HSE06 + SOC run on rhombohedral arsenic tritelluride, electrons in the conduction band finished: highest power factor normalised by the relaxation time at 600 K = 68 ×10¹⁰ W/(m K² s), highest power factor normalised by the relaxation time at 900 K = 130 ×10¹⁰ W/(m K² s)
DFT-r2SCAN run on tetragonal Al4Au3Ba2As in No. 115 finished: V/N = 22.7 A^3/atom
DFT-r2SCAN run on Mn4Rh5Zn in P4/mmm finished: mean Bader basin volume V_Bader of Mn = 10.3 Å3, mean Bader basin volume V_Bader of Rh = 17.1 Å3, mean Bader basin volume V_Bader of Zn = 10.7 Å3
r2SCAN+U run on monoclinic V2FeAg3O8 in No. 15, (001) surface, top layer a half-occupied layer of Ag, then O, from the bulk band edges finished: CBM depth below vacuum = 4.01 eV
WC run on tetragonal TlZnCsF4 in No. 107 finished: V/N = 18.0 A^3/atom
DFT-r2SCAN run on orthorhombic VAg2BaS4 in No. 23, (001) surface, top layer Ag, then 2 S finished: sphere-integrated magnetic moment of the topmost vanadium atoms = 0.82 Bohr magnetons
DFT-r2SCAN run on hexagonal titanium(II) sulfide (TiS) in No. 187, Re_Ti, 1/18 substitution finished: energy of substitution = 4.00 eV
DFT-r2SCAN run on trigonal Al2MgGe2 in No. 164 finished: plasma frequency = 1.23 eV, rms band velocity at the Fermi level = 3.53 ×10⁵ m/s, product of electrical resistivity ρ and carrier mean free path λ = 125 ×10⁻¹⁶ Ω m², minimum plasma energy ħω_p = 1.15 eV, largest principal value of ωp = 1.38 eV, ρλ product along the best axis = 97.8 ×10⁻¹⁶ Ω m²
r2SCAN shifted to the HSE06 gap run on tetragonal CuSrTeF in No. 129 finished: ordinary index no at 589 nm (E ⊥ c) = 2.70, refractive index along the c axis at 589 nm = 2.49
DFT-r2SCAN run on monoclinic AcLa5N6 in No. 12 finished: energy above hull (E_hull) = 17 meV atom⁻¹, atomisation energy per atom = 5.80 eV atom⁻¹, D_calc = 7.29 g/cm³, formation enthalpy with spin-orbit coupling = -1.475 eV atom⁻¹
DFT-HSE06 run on trigonal Mg2BaN2 in No. 164 finished: calculated smallest direct band-gap energy Eg,dir = 2.29 eV, calculated band gap with SOC = 1.94 eV
r2SCAN+rVV10 run on melt-quenched amorphous ZrO2-Al2O3 (molar ratio 72.6:27.4) (remark: a learned potential made the glass) finished: material density = 4.590 g/cm³, modulus of elasticity = 139.028 GPa, average cation coordination number = 5.617, avg. bond length = 2.011 angstrom, formation energy per atom (E_form) = -3.472 eV atom⁻¹
DFT-r2SCAN run on Ti4VFe5 in P4/mmm (remark: metallic, and in good metals electrons carry most of the heat) finished: B/G = 1.22, vl = 5.34 km s⁻¹, transverse acoustic velocity = 3.34 km s⁻¹, average sound speed v_avg = 3.68 km s⁻¹, characteristic Debye temperature Θ = 462 K, minimum lattice thermal conductivity κ_min = 1.2 W/(m·K)
r2SCAN+rVV10 run on Fm-3m PrH2(110) on I-42m Zr3GeO8(101) finished: minimum atom–atom distance between film and substrate = 2.02 angstrom, potential step due to the interface dipole = -0.60 eV
DFT-r2SCAN run on Co2PdSn4 in R-3m, 119Sn Mössbauer spectrum finished: mean IS (vs. CaSnO3 or SnO2) = 1.85 mm/s
DFT-r2SCAN run on rhombohedral ScGaB2O6 in No. 148, T = 300 K finished: lattice thermal conductivity κL of an individual 100 nm crystallite along the a axis = 10 W/(m·K), intragranular κ_lat along the b axis (grain size 100 nm) = 10 W/(m·K), lattice contribution to the thermal conductivity along c within one grain of size 100 nm = 7.3 W/(m·K)
DFT-r2SCAN run on V3GeC in Cmcm finished: V/N = 11.9 A^3/atom
DFT-r2SCAN run on tetragonal Au5GeSb4 in No. 139 finished: spectral width of the indefinite-permittivity range = 0.00 eV, average imaginary part of the interband relative permittivity (800–2500 nm) = 31
DFT-r2SCAN run on orthorhombic Cu5Pd7La in No. 44 finished: net spin moment = 0.00 μB/atom
DFT-r2SCAN run on tetragonal ZnCo2 in No. 139 finished: Co-site Vzz = -1.43 ×10²¹ V/m², asymmetry parameter η of the Co EFG tensor = 0.00, Co quadrupolar coupling magnitude = 14.5 MHz, max. NQR freq. (Co) = 3.10 MHz, Zn-site Vzz = -2.00 ×10²¹ V/m², asymmetry parameter η of the Zn EFG tensor = 0.00
DFT-HSE06 run on monoclinic MnCoNaRbSe3 in No. 12 finished: calculated smallest direct band-gap energy Eg,dir = 2.70 eV, D_calc = 3.85 g/cm³
DFT-r2SCAN run on tetragonal In2ZnAg9 in No. 123 finished: resistivity at 300 K with current parallel to a = 6.4 μΩ cm, ρc(300 K) = 8.3 μΩ cm
r2SCAN+rVV10 run on monoclinic Ag2CeK2Se4 in No. 12 finished: 46 component of the elastic stiffness tensor in Voigt notation = 2.1 GPa
DFT-r2SCAN run on monoclinic BaSF in No. 12, T = 300 K finished: frequency ω at which the normalized cumulative κL reaches 50% = 49 1/cm, frequency ω at which the normalized cumulative κL reaches 90% = 143 1/cm
r2SCAN+rVV10 run on monoclinic InTeO3Cl in No. 14 (remark: without LO-TO splitting) finished: maximum zone-center phonon frequency (no LO-TO splitting) = 751 1/cm
DFT-r2SCAN run on orthorhombic In4Ir2Zr5 in No. 55 finished: ρλ product along the least favorable axis = 111 ×10⁻¹⁶ Ω m²
r2SCAN+U run on rhombohedral W2MnLa2Ba2O12 in No. 166 finished: W-site Vzz = 15.5 ×10²¹ V/m², asymmetry parameter η of the W EFG tensor = 0.00
DFT-r2SCAN run on Ga3In3P2Sb4 in Cm, +3% biaxial strain in the (001) plane finished: V/N = 30.0 A^3/atom
DFT-r2SCAN run on scheelite-type SrMoO4 in I41/a finished: rate of change of band-gap energy with temperature at 300 K = -1.12 meV/K, band gap ZPR = -635 meV, vibrational correction to the energy gap at 300 K including zero-point motion = -830 meV, band gap shift ΔEg at 300 K relative to 0 K = -195 meV, mean optical dielectric constant = 3.50
DFT-r2SCAN run on orthorhombic CdCuCsF6 in No. 74 finished: formation energy = -2.31 eV atom⁻¹
r2SCAN+U run on Ba2Tb2Mn4O11 in Ibam (remark: 4f levels left out; 4f moments left out) finished: band gap pressure coefficient = -12.1 meV/GPa, calculated ∂Eg/∂(ln V) = 1.68 eV, calculated direct-gap volume deformation potential aV = 1.42 eV, logarithmic volume derivative of the magnetic moment = 0.25, inverse volume compressibility = 138 GPa
r2SCAN+rVV10 run on Pd2SnO6 in C2/m finished: 2p-projected electron count per O site in the occupied bands = 4.8, normalized first moment of the occupied O 2p projected density of states about the VBM = -3.02 eV